Computed values

* NaAcSbH (space group P-6m2): PBEsol unit cell volume (Z = 1) 91.34 Å³, volume per atom 22.83 Å³
* ZrVSb (space group I4/mmm, #139): r2SCAN unit cell volume (12 atoms) 234.1 Å³
* hexagonal antiperovskite Ba3NSb: r2SCAN+SOC unit cell volume (Z = 2) 333.0 Å³
* Cs5InTe4 (space group I-4): r2SCAN+rVV10 unit cell volume 1070 Å³, number of formula units Z 2, volume per atom 53.52 Å³
* TlSr8Cu15O16 (space group C2/m, #12): HSE06 unit cell volume (Z = 2) 1254 Å³
* Bi3GaO6 (space group R3, #146): PBE unit cell volume (hexagonal axes, Z = 3) 456.6 Å³
* GaAlB2AsP3 (space group Pm, #6): PET-OMat-S (machine-learned potential) unit cell volume 133.8 Å³, number of formula units Z 1
* Zn2Al2S5 (space group C2, #5): r2SCAN+rVV10 unit cell volume (18 atoms) 366.5 Å³, volume per atom 20.36 Å³